PuAg3F8 (C2/m)
functional: DFT (r2SCAN)
volume of the conventional unit cell (24 atoms): 347.0 Å³

In4PAsSb2 (Amm2)
functional: WC
volume of the conventional unit cell (16 atoms): 494.9 Å³

Ni2PdPtSi2 (P4mm)
functional: DFT (PBEsol)
volume of the conventional unit cell (6 atoms): 74.80 Å³

HfSn3S4Se2Te2 (Cm)
functional: r²SCAN+D3(BJ)
volume of the conventional unit cell: 632.5 Å³
number of atoms in the cell: 24

CuV3Ti2 (R-3m)
functional: DFT (PBEsol)
volume of the conventional unit cell (hexagonal axes, 18 atoms): 252.1 Å³

Fe2Co2Si (R-3m)
functional: DFT (r2SCAN)
volume of the conventional unit cell (hexagonal axes, 15 atoms): 165.6 Å³
volume per atom: 11.04 Å³

Co5TaTi4 (P4/mmm)
functional: DFT (r2SCAN)
volume of the conventional unit cell (Z = 1): 135.8 Å³

TaK2Br6 (Fm-3m)
functional: DFT (PBEsol)
volume of the conventional unit cell: 1103 Å³
number of atoms in the cell: 36

iron(II) chromate (I41md)
functional: r²SCAN+U
volume of the conventional unit cell (24 atoms): 232.1 Å³
volume per atom: 9.670 Å³

W2C (Pbcn)
functional: PET-OMat-S (machine-learned potential)
volume of the conventional unit cell: 151.9 Å³
number of atoms in the cell: 12

AlW2ZrC2 (P63/mmc)
functional: DFT (r2SCAN)
volume of the conventional unit cell (Z = 2): 157.0 Å³
volume per atom: 13.08 Å³

NiCoFe2 (P4/mmm)
functional: DFT (PBEsol)
volume of the conventional unit cell: 43.88 Å³
number of formula units Z: 1
volume per atom: 10.97 Å³